The V_{O}–Sr_{Hf} center in HZO (space group Pc) (alloy in an ordered configuration) was studied in HSE06, where its metastable donor level (+1/0) above E_v equals 0.66 eV, its metastable donor level (+1/0) below E_c equals 4.92 eV, its metastable triple acceptor level (-2/-3) above E_v equals 5.44 eV, its metastable triple acceptor level (-2/-3) below E_c equals 0.14 eV, its metastable transition level (-3/-4) above E_v equals 5.30 eV and its metastable transition level (-3/-4) below E_c equals 0.28 eV.
The F_{i}–C_{O} center in alpha-quartz silica was studied in r2SCAN (remark: C_O–F_i can rearrange into a lower defect), where its metastable double donor level (+2/+1) above E_v equals -0.39 eV and its metastable double acceptor level (-1/-2) above E_v equals 5.85 eV.